Calculated properties

Cs3YSb2 [Ibam]; r2SCAN; calculated Eg 1.1 eV
NiAuIn [Imma, no. 74], +0.8% [010] uniaxial strain; MS-B86bl; calculated Eg 0.0 eV